First-principles data

With r²SCAN+rVV10, we obtain for Nb9VO25 (P-1) a total magnetic moment of 0.00 μB/formula unit.
Calculations on Ba2SrCo3O6 (P6322) with r2SCAN yield a magnetic moment of 0.00 μB per formula unit.